compound, symmetry, case, functional, result
Y3GeC, Cmcm, -, r²SCAN, shortest Y–C distance 2.50 Å; shortest Y–Ge distance 2.99 Å
tetragonal La2MgIr3Sn4, P-4m2, -, r²SCAN, ρ × λ (worst axis) 55.1 ×10⁻¹⁶ Ω m²
aluminate sodalite Sr4Al6O12S, -, -, r²SCAN, energy above the convex hull 9 meV atom⁻¹; cohesive energy (E_coh) 6.10 eV per atom; mass density 3.07 g/cm3
1T-TaSe2, P-3m1, uniaxially strained by +2% along [1-100], rev-vdW-DF2, lowest zone-center optical phonon frequency (negative if imaginary) 146.4 cm^-1
orthorhombic FeCoNi2, Cmmm, -, r²SCAN, EFG V_zz (Fe) -2.67 ×10²¹ V/m²; quadrupole asymmetry parameter for iron 0.84; EFG V_zz (Co) 2.63 ×10²¹ V/m²; quadrupole asymmetry parameter for cobalt 0.56; magnitude of the Co quadrupole coupling constant 26.7 MHz; highest pure quadrupole resonance frequency of cobalt 5.53 MHz
cubic Na3Sb, -, -, r2SCAN+rVV10, magnetic moment per atom 0.0 μB/atom
tetragonal Fe11Co5, P4/mmm, -, r²SCAN, modulus of rigidity 110 GPa; tensile modulus 278 GPa
tetragonal Ag2InGaTe4, I-4, "Ga-on-In antisite defect, at the defect's most favorable μ limit", r2SCAN+rVV10 with HSE06 band edges, defect formation energy of the 0 charge state for E_F at the valence band edge 0.04 eV